DFT results

compound, space group, method, remark, result
Mg2Ag3Hg, P-3m1, MACE-MPA-0 (machine-learned potential), -, unit cell volume (6 atoms) 113.0 Å³; volume per atom 18.83 Å³
cubic PbVO3, Pm-3m, PBEsol, -, volume of the unit cell 57.30 Å³; number of atoms in the cell 5; volume per atom 11.46 Å³
NiMn2GeO6, R3, r²SCAN+rVV10, -, unit cell volume (hexagonal axes) 291.6 Å³; number of atoms in the cell 30; volume per atom 9.720 Å³
aluminum phosphide, P42/mnm, HSE06, -, cell volume V (Z = 4) 172.0 Å³
NdRhSi3, I4mm, mBEEF, -, volume of the conventional unit cell 170.9 Å³; number of atoms in the cell 10; volume per atom 17.09 Å³
TaW3, Cmmm, PBEsol, -, conventional cell volume (Z = 2) 128.9 Å³; volume per atom 16.12 Å³
Cs2YAuCl6, Fm-3m, PET-MAD-S 1.6 (machine-learned potential), -, volume of the conventional unit cell (40 atoms) 1235 Å³
PdNi2B, Cmcm, HSE06, doubtful: it relaxed to a cell whose proportions differ from the given one's by over 8%, unit cell volume 164.7 Å³; number of atoms in the cell 16